Gd2S3-type yttria was studied in diffusion Monte Carlo on cohesion (with LDA's fixed nodes), where its DMC cohesive energy equals 7.20 eV per atom. As measured, Y2O3 (cubic, Ia-3) has a cohesive energy of 7.27 eV per atom (atomization enthalpy at 298 K, thermochemical cycle).